crystal & symmetry & functional & equilibrium volume at 300 K (r2SCAN + phonons) [Å³/atom] \\
\hline
ScSnSbO6 & Cmmm, orthorhombic & r2SCAN, at 300 K with vibrations & 12.06 \\